crystal  symmetry  functional  result
orthorhombic germanium oxide  Pna2<sub>1</sub>  r²SCAN  Fröhlich α (electrons) 1.76; E<sub>b</sub> (electron polaron) 124 meV; polaronic electron mass 0.66 mₑ; valence-band Fröhlich constant 6.48; averaged LO-phonon energy E<sub>LO</sub> 69 meV
alpha-diterbium trisulfide  -  r²SCAN  Fröhlich α (electrons) 1.02; E<sub>b</sub> (electron polaron) 37 meV; polaronic electron mass 0.45 mₑ; averaged LO-phonon energy E<sub>LO</sub> 35 meV
Zn2NCl  Pna21  r²SCAN  Fröhlich α (electrons) 2.17; E<sub>b</sub> (electron polaron) 56 meV; polaronic electron mass 0.43 mₑ; valence-band Fröhlich constant 5.50; averaged LO-phonon energy E<sub>LO</sub> 25 meV
2H-AgGaO2  P63/mmc  r²SCAN  Fröhlich α (electrons) 0.766; E<sub>b</sub> (electron polaron) 49 meV; polaronic electron mass 0.41 mₑ; averaged LO-phonon energy E<sub>LO</sub> 64 meV
monoclinic Bi<sub>6</sub>HfO<sub>8</sub>(PO<sub>4</sub>)<sub>2</sub>  C2  r²SCAN  Fröhlich α (electrons) 2.66; E<sub>b</sub> (electron polaron) 129 meV; polaronic electron mass 1.0 mₑ; averaged LO-phonon energy E<sub>LO</sub> 47 meV
cubic Rb<sub>3</sub>BiO<sub>3</sub>  P2<sub>1</sub>3  r²SCAN  Fröhlich α (electrons) 6.21; valence-band Fröhlich constant 18.4; averaged LO-phonon energy E<sub>LO</sub> 31 meV
hexagonal KGe<sub>3</sub>TaO<sub>9</sub>  P-6c2  r²SCAN  Fröhlich α (electrons) 2.85; E<sub>b</sub> (electron polaron) 178 meV; polaronic electron mass 1.1 mₑ; valence-band Fröhlich constant 8.02; averaged LO-phonon energy E<sub>LO</sub> 60 meV
monoclinic aluminum orthoniobate  -  r²SCAN  Fröhlich α (electrons) 3.11; E<sub>b</sub> (electron polaron) 300 meV; valence-band Fröhlich constant 4.37; binding energy of the hole polaron 432 meV; averaged LO-phonon energy E<sub>LO</sub> 93 meV
trigonal Mg<sub>2</sub>Ga<sub>2</sub>SeS<sub>4</sub>  P-3m1  r²SCAN+rVV10 and r²SCAN  Fröhlich α (electrons) 0.713; E<sub>b</sub> (electron polaron) 28 meV; polaronic electron mass 0.25 mₑ
orthorhombic In2PrCl5  Pnma  r²SCAN+rVV10 and r²SCAN  Fröhlich α (electrons) 4.28; E<sub>b</sub> (electron polaron) 91 meV; polaronic electron mass 2.1 mₑ; valence-band Fröhlich constant 3.88; binding energy of the hole polaron 82 meV; polaron-renormalized hole effective mass 1.6 mₑ
rhombohedral BiZn<sub>2</sub>ScO<sub>6</sub>  R3  r²SCAN  Fröhlich α (electrons) 1.37; E<sub>b</sub> (electron polaron) 87 meV; polaronic electron mass 0.47 mₑ; valence-band Fröhlich constant 4.74; binding energy of the hole polaron 317 meV; polaron-renormalized hole effective mass 17 mₑ
rhombohedral BiSb<sub>3</sub>Te<sub>6</sub>  R3m  r²SCAN+rVV10 and r²SCAN  Fröhlich α (electrons) 0.232; E<sub>b</sub> (electron polaron) 3.5 meV; polaronic electron mass 0.13 mₑ; valence-band Fröhlich constant 0.220; binding energy of the hole polaron 3.3 meV; polaron-renormalized hole effective mass 0.12 mₑ
MgHgS2  P3m1  r²SCAN  Fröhlich α (electrons) 0.760; E<sub>b</sub> (electron polaron) 23 meV; polaronic electron mass 0.17 mₑ; valence-band Fröhlich constant 1.80; binding energy of the hole polaron 56 meV; polaron-renormalized hole effective mass 1.5 mₑ
triclinic Sn<sub>2</sub>(SO<sub>4</sub>)<sub>3</sub>  P-1  r²SCAN  Fröhlich α (electrons) 9.04; valence-band Fröhlich constant 11.0; averaged LO-phonon energy E<sub>LO</sub> 34 meV
rhombohedral HfP<sub>2</sub>Se<sub>6</sub>  R3  r²SCAN+rVV10 and r²SCAN  Fröhlich α (electrons) 0.884; E<sub>b</sub> (electron polaron) 24 meV; averaged LO-phonon energy E<sub>LO</sub> 27 meV
rhombohedral K<sub>3</sub>AuSe<sub>2</sub>  R-3c  r²SCAN+rVV10 and r²SCAN  Fröhlich α (electrons) 2.24; E<sub>b</sub> (electron polaron) 44 meV; polaronic electron mass 0.70 mₑ; valence-band Fröhlich constant 5.78; averaged LO-phonon energy E<sub>LO</sub> 19 meV
monoclinic SnTe<sub>2</sub>Se<sub>6</sub>  C2/m  r²SCAN+rVV10 and r²SCAN  Fröhlich α (electrons) 0.558; E<sub>b</sub> (electron polaron) 11 meV; polaronic electron mass 0.27 mₑ
RbPrS2  R-3m  r²SCAN+rVV10 and r²SCAN  Fröhlich α (electrons) 2.11; E<sub>b</sub> (electron polaron) 73 meV; polaronic electron mass 0.87 mₑ; valence-band Fröhlich constant 2.58; binding energy of the hole polaron 89 meV; polaron-renormalized hole effective mass 1.5 mₑ
hexagonal potassium calcium fluorocarbonate  P-6m2  r²SCAN  Fröhlich α (electrons) 4.05; E<sub>b</sub> (electron polaron) 201 meV; polaronic electron mass 1.6 mₑ; valence-band Fröhlich constant 7.40; averaged LO-phonon energy E<sub>LO</sub> 47 meV
hexagonal KCuSe  P6<sub>3</sub>/mmc  r²SCAN  Fröhlich α (electrons) 0.502; E<sub>b</sub> (electron polaron) 11 meV; polaronic electron mass 0.13 mₑ; valence-band Fröhlich constant 0.976; binding energy of the hole polaron 22 meV